Computed values

C₈H₁₂N₂NiO₄S (space group Pmc2₁) | r2SCAN+rVV10 | second-order elastic constant C44: 24.2 GPa | second-order elastic constant C55: 7.4 GPa | second-order elastic constant C66: 3.8 GPa
SnZnMgF₆ (space group P312) | r2SCAN meta-GGA | second-order elastic constant C11: 123 GPa | second-order elastic constant C12: 69.6 GPa | second-order elastic constant C13: 60.7 GPa | second-order elastic constant C33: 81.5 GPa | second-order elastic constant C44: 32.6 GPa | second-order elastic constant C15: -11.9 GPa
In₅Ir₉B₄ (space group P6̄2m) | r2SCAN meta-GGA | second-order elastic constant C11: 342 GPa | second-order elastic constant C12: 153 GPa | second-order elastic constant C13: 109 GPa | second-order elastic constant C33: 343 GPa | second-order elastic constant C44: 65.8 GPa
Cu₂CaSr₂ (space group P4/mbm) | r2SCAN meta-GGA | second-order elastic constant C11: 41.6 GPa | second-order elastic constant C12: 17.6 GPa | second-order elastic constant C13: 22.2 GPa | second-order elastic constant C33: 41.1 GPa | second-order elastic constant C44: 19.1 GPa | second-order elastic constant C66: 16.4 GPa
PdRhTe4 (space group P2/m) | r2SCAN+rVV10 | second-order elastic constant C46: -4.9 GPa
MnCa₂Sb₂ (space group Cmc2₁) | r2SCAN+rVV10 | second-order elastic constant C11: 91.9 GPa | second-order elastic constant C12: 37.2 GPa | second-order elastic constant C13: 30.7 GPa | second-order elastic constant C22: 71.5 GPa | second-order elastic constant C23: 26.3 GPa | second-order elastic constant C33: 38.6 GPa
Ta₂MgO₆ (space group Pbcn) | r2SCAN meta-GGA | second-order elastic constant C11: 241 GPa | second-order elastic constant C12: 113 GPa | second-order elastic constant C13: 119 GPa | second-order elastic constant C22: 235 GPa | second-order elastic constant C23: 86.4 GPa | second-order elastic constant C33: 296 GPa
In₃S₄ (space group Fd3̄m) | r2SCAN meta-GGA | second-order elastic constant C11: 70.1 GPa | second-order elastic constant C12: 57.2 GPa | second-order elastic constant C44: 16.5 GPa